First-principles data

LiTlNpS3 in Cmcm, #63 was studied in r²SCAN, where its hole mass (along a) equals 1.3 m_e and its hole mass (along c) equals 2.5 m_e.